{"compound": "KGaO2", "space_group": "I-42d", "method": "HSE06+BSE", "ground-state direct-exciton binding energy [eV]": 0.547, "energy of the first bright exciton [eV]": 4.269, "n_BSE(589 nm)": 1.851}
{"compound": "perovskite YbKF₃", "method": "HSE06+BSE", "ground-state direct-exciton binding energy [eV]": 1.325, "energy of the first bright exciton [eV]": 7.183, "photon energy at which the absorption coefficient reaches 10 μm⁻¹ [eV]": 6.988, "power reflection coefficient at 589 nm [%]": 4.152, "index of refraction n for 589 nm light": 1.512, "index of refraction n for 193 nm light": 1.788}
{"compound": "CdMg₅O₆", "space_group": "P-6m2", "method": "HSE06+BSE", "ground-state direct-exciton binding energy [eV]": 0.689, "energy of the first bright exciton [eV]": 2.586, "photon energy at which the absorption coefficient reaches 10 μm⁻¹ [eV]": 2.515}
{"compound": "BaTiF₆ (barium hexafluorotitanate)", "space_group": "Fm-3m", "method": "HSE06+BSE", "ground-state direct-exciton binding energy [eV]": 3.976, "energy of the first bright exciton [eV]": 4.459, "n_BSE(589 nm)": 1.512}
{"compound": "AgCaAsO₄", "space_group": "Cmcm", "method": "HSE06+BSE", "ground-state direct-exciton binding energy [eV]": 0.719, "n_BSE(589 nm)": 1.926}
{"compound": "C₆H₁₂N₂O₈", "space_group": "P-1", "system": "6 GPa", "method": "HSE06+BSE", "ground-state direct-exciton binding energy [eV]": 2.997}
{"compound": "SnCdNaRbCl₆", "space_group": "R3", "method": "HSE06+BSE", "ground-state direct-exciton binding energy [eV]": 0.684, "energy of the first bright exciton [eV]": 3.037, "n_BSE(589 nm)": 2.181}
{"compound": "C7H6N4S", "space_group": "P-1", "system": "at 1.5 GPa", "method": "HSE06+BSE", "ground-state direct-exciton binding energy [eV]": 1.050, "energy of the first bright exciton [eV]": 1.750}
{"compound": "KB₂BiO₆", "space_group": "R-3", "system": "at the lattice parameters of KB₂SbO₆", "method": "HSE06+BSE", "ground-state direct-exciton binding energy [eV]": 1.393, "energy of the first bright exciton [eV]": 2.807, "n_BSE(589 nm)": 2.105}
{"compound": "BiCs₄SbO₅", "space_group": "Cm", "method": "HSE06+BSE", "ground-state direct-exciton binding energy [eV]": 1.266, "energy of the first bright exciton [eV]": 2.584}
{"compound": "SnZrBa₂O₆", "space_group": "Fm-3m", "system": "4.5 GPa", "method": "HSE06+BSE", "ground-state direct-exciton binding energy [eV]": 0.535, "n_BSE(589 nm)": 2.147}
{"compound": "2H-cuprous aluminate", "space_group": "P6₃/mmc", "system": "uniaxial ε_[11-20] = +2.4%, ε_⊥ = 0", "method": "G0W0+BSE", "remark": "doubtful: the reference from which the result counts may be unsound", "ground-state direct-exciton binding energy [eV]": 0.642}